La4Te2SeS [P2/m]; r2SCAN; volume of the conventional unit cell (8 atoms) 244.3 Å³; volume per atom 30.54 Å³
RbTl2AuO2 [Pnnm]; r²SCAN+rVV10; volume of the conventional unit cell (Z = 2) 284.4 Å³; volume per atom 23.70 Å³
Mo5B2P [I4/mcm]; PBEsol; volume of the conventional unit cell (Z = 4) 389.5 Å³
Y3Ag3ZrTe8 [R-3m]; r²SCAN+rVV10; volume of the conventional unit cell (hexagonal axes, 45 atoms) 1355 Å³
2H-GaAs; PBEsol; volume of the conventional unit cell 90.66 Å³; number of formula units Z 2; volume per atom 22.66 Å³
K2MgAlGe2 [P-4m2]; PBEsol; volume of the conventional unit cell (Z = 1) 157.5 Å³
ZrNi2Si2 [I4/mmm]; r2SCAN; volume of the conventional unit cell (10 atoms) 135.6 Å³
ScTaO4 [I4_1md]; r²SCAN+D3(BJ); volume of the conventional unit cell 282.7 Å³; number of atoms in the cell 24
BiHgF6 [Fm-3m]; r2SCAN; volume of the conventional unit cell (32 atoms) 674.2 Å³
Mo3Mn2 [P4/mmm]; r2SCAN (remark: doubtful); volume of the conventional unit cell 146.2 Å³; number of formula units Z 2
InBN2 [R3m]; PET-OMAD-S (machine-learned potential); volume of the conventional unit cell (hexagonal axes) 125.6 Å³; number of formula units Z 3
Y2IrZn [P2_1/m]; r2SCAN; volume of the conventional unit cell 178.1 Å³; number of formula units Z 2; volume per atom 22.26 Å³
CaFeGe2 [P2_1/m]; r2SCAN; volume of the conventional unit cell 152.7 Å³; number of formula units Z 2
PtNi2In4 [R-3m]; MACE-MPA-0 (machine-learned potential); volume of the conventional unit cell (hexagonal axes, Z = 3) 420.3 Å³; volume per atom 20.01 Å³
Ga2AlN3 [I-4m2]; PBEsol; volume of the conventional unit cell (Z = 2) 132.8 Å³
TiGeO4 [Cmmm]; r2SCAN; volume of the conventional unit cell (12 atoms) 118.6 Å³
AgHg2InSe3S [Cm]; HSE06; volume of the conventional unit cell 447.3 Å³; number of atoms in the cell 16; volume per atom 27.96 Å³
ZnGe2P2 [C2]; r²SCAN+rVV10; volume of the conventional unit cell 1217 Å³; number of atoms in the cell 60; volume per atom 20.29 Å³
Zr8AsP3 [I4mm]; PBEsol; volume of the conventional unit cell 440.0 Å³; number of formula units Z 2
Pd8SnTe2 [C2/m]; r2SCAN; volume of the conventional unit cell (Z = 2) 377.5 Å³
In2B2P3As [P3m1]; LDA; volume of the conventional unit cell (8 atoms) 132.5 Å³
MnFeCoNi [I-4m2]; r2SCAN (remark: doubtful: it relaxed to a cell whose proportions differ from the given one's by over 8%); volume of the conventional unit cell 94.88 Å³; number of atoms in the cell 8
LuGe2TaO8 [I-4]; r2SCAN; volume of the conventional unit cell 249.2 Å³; number of formula units Z 2
Mn2FeAl3 [C2/m]; r2SCAN; volume of the conventional unit cell 163.0 Å³; number of formula units Z 2